Calculated properties

Sc3RhIn3Sn2 [No. 189] by r²SCAN => real part of the dielectric function at 633 nm 8.2, imaginary part of the dielectric function at 633 nm 19
Tl2PaPuS4 [No. 10] by r²SCAN+rVV10 => N(EF) including spin-orbit coupling 0.42 per eV per atom
CaIrZnGa [No. 36] by r²SCAN => g(EF) 0.51 per eV per atom
ScNi4Ga8 [No. 139] by r²SCAN => electric field gradient Vzz at Sc 1.68 ×10²¹ V/m², electric field gradient asymmetry η at the scandium nucleus 0.00, abs(CQ) for Sc 8.93 MHz, maximum scandium nuclear quadrupole resonance (NQR) frequency 1.91 MHz, electric field gradient Vzz at Ni -2.74 ×10²¹ V/m², electric field gradient asymmetry η at the nickel nucleus 0.10
cubic YPtSb (110)/cubic KH (100) stack by r²SCAN+rVV10 => work of separation 0.906 J/m², minimum atom–atom distance between film and substrate 1.67 Å, interface dipole potential 3.13 eV
Al3NPSb [No. 156] by HSE (remark: doubtful) => electronic density of states near the Fermi level (within about 0.2 eV) 0.222 states/eV per atom
VSi23O48 [C2] by r²SCAN => V/N 12.8 Å³/atom
Sr7Zr(BO3)6(31-42) surface [No. 148], outermost layer 2 O, subsurface O, from the bulk band edges by HSE => surface electron affinity 0.78 eV
Sn(BF4)2 [C2/m] by r²SCAN+rVV10 => energy above the ground-state hull 0.0 meV per atom, energy of cohesion 5.02 eV/atom, crystal density 3.80 g/cm³, formation energy E_f calculated with spin–orbit coupling (SOC) -2.909 eV/atom
VCo6Ge6 [No. 191] by r²SCAN => electronic density of states near the Fermi level (within about 0.4 eV) 0.682 states/eV per atom, spin polarisation in the vicinity of the Fermi level -38.96 %, largest atomic spin magnetic moment 2.061 μB
monoclinic lithium zirconate by r²SCAN => V/N 10.1 Å³/atom
MnNiAs6 [No. 12] by HSE => theoretical band gap 0.00 eV